{"formula": "Eu(OH)2·H2O", "sg": "No. 11", "xc": "r²SCAN", "electrons per atom (filled shells, H 1s)": 0.3, "band centre from the Fermi level (filled shells, H 1s) [eV]": -10.11}
{"formula": "C11H15NO4", "sg": "No. 4", "xc": "r2SCAN+rVV10", "electrons per atom (filled shells, N 2p)": 3.6, "band centre from the valence band top (filled shells, N 2p) [eV]": -7.29}
{"formula": "ZrPdAgAl", "sg": "F-43m", "xc": "r²SCAN", "electrons per atom (filled shells, Al 3p)": 2.6, "band centre from the Fermi level (filled shells, Al 3p) [eV]": -2.89}
{"formula": "C9H8N2O6", "sg": "P-1", "xc": "r2SCAN+rVV10", "electrons per atom (filled shells, C 2p)": 2.5, "band centre from the valence band top (filled shells, C 2p) [eV]": -5.32, "electrons per atom (filled shells, H 1s)": 0.5, "band centre from the valence band top (filled shells, H 1s) [eV]": -6.11, "electrons per atom (filled shells, O 2p)": 4.5, "band centre from the valence band top (filled shells, O 2p) [eV]": -4.10}
{"formula": "Y6Ir2Ge", "sg": "No. 71", "xc": "r²SCAN", "electrons per atom (filled shells, Ge 4p)": 3.2, "band centre from the Fermi level (filled shells, Ge 4p) [eV]": -2.38}
{"formula": "C10H10CaO8S2", "sg": "No. 2", "xc": "r2SCAN+rVV10", "electrons per atom (filled shells, H 1s)": 0.6, "band centre from the valence band top (filled shells, H 1s) [eV]": -6.12, "electrons per atom (filled shells, C 2p)": 2.9, "band centre from the valence band top (filled shells, C 2p) [eV]": -4.62, "electrons per atom (filled shells, O 2p)": 4.9, "band centre from the valence band top (filled shells, O 2p) [eV]": -3.73}
{"formula": "Zn2AsPO7", "sg": "Cm", "xc": "r²SCAN", "electrons per atom (filled shells, P 3p)": 1.1, "band centre from the valence band top (filled shells, P 3p) [eV]": -5.52, "electrons per atom (filled shells, O 2p)": 5.1, "band centre from the valence band top (filled shells, O 2p) [eV]": -3.28}
{"formula": "Sc3Rh3GeAs2", "sg": "No. 189", "xc": "r²SCAN", "electrons per atom (filled shells, Sc 3d)": 1.9, "band centre from the Fermi level (filled shells, Sc 3d) [eV]": -2.76, "electrons per atom (filled shells, Rh 4d)": 8.3, "band centre from the Fermi level (filled shells, Rh 4d) [eV]": -2.96, "electrons per atom (filled shells, Ge 4s)": 1.4, "band centre from the Fermi level (filled shells, Ge 4s) [eV]": -9.95}
{"formula": "orthorhombic Fe3B", "sg": "No. 62", "xc": "r²SCAN", "electrons per atom (filled shells, Fe 3d)": 6.7, "band centre from the Fermi level (filled shells, Fe 3d) [eV]": -2.89, "electrons per atom (filled shells, B 2p)": 2.9, "band centre from the Fermi level (filled shells, B 2p) [eV]": -4.56}
{"formula": "Ni2IrZnB", "sg": "No. 123", "xc": "r²SCAN", "electrons per atom (filled shells, B 2p)": 2.8, "band centre from the Fermi level (filled shells, B 2p) [eV]": -5.14}
{"formula": "Cd(NO3)(OH)·H2O", "sg": "Pbca", "xc": "r2SCAN+rVV10", "electrons per atom (filled shells, Cd 4d)": 9.9, "band centre from the valence band top (filled shells, Cd 4d) [eV]": -5.83, "electrons per atom (filled shells, N 2p)": 1.8, "band centre from the valence band top (filled shells, N 2p) [eV]": -7.84, "electrons per atom (filled shells, H 1s)": 0.3, "band centre from the valence band top (filled shells, H 1s) [eV]": -6.34}
{"formula": "K8HI4Cl3", "sg": "No. 166", "xc": "r2SCAN+rVV10", "electrons per atom (filled shells, K 3p)": 6.0, "band centre from the valence band top (filled shells, K 3p) [eV]": -12.96, "electrons per atom (filled shells, H 1s)": 1.6, "band centre from the valence band top (filled shells, H 1s) [eV]": -0.06, "electrons per atom (filled shells, I 5p)": 5.7, "band centre from the valence band top (filled shells, I 5p) [eV]": -1.27}